Computed values

Compound  Space group  Theory  Energy above hull [meV/atom]  Cohesive energy [eV/atom]  States at Fermi level [per eV per atom]  Unenhanced Sommerfeld coefficient [mJ/(mol K²)]  Density [g/cm³]
ZrTi3Zn  P-1  r²SCAN  74  4.30  1.07  12.60  5.60